First-principles data

Hf2CrN3 [Immm] | HSE12s (remark: another spin order may be lower) | magnetic moment 3.04 μB per formula unit
Hf₅O₇F₆ [Pmma] | HSE06 | magnetic moment 0.00 μB per formula unit
YIF2 [P-3m1] | r2SCAN+rVV10 | magnetic moment 0.00 μB per formula unit
FeMoPBi [P3m1] | LDA | magnetic moment 0.00 μB per formula unit
Pt₆MnCr [P4/mmm] | PBEsol+SOC (remark: other calculations of this phase find no net moment) | magnetic moment 6.69 μB per formula unit
Cd₂Ti₂N [P3̄m1] | r2SCAN | magnetic moment 0.00 μB per formula unit
Co₂Fe₂B [P4/nmm] | r2SCAN | magnetic moment 7.51 μB per formula unit
Be₂Cl₃F [I4₁/acd] | PBEsol | magnetic moment 0.00 μB per formula unit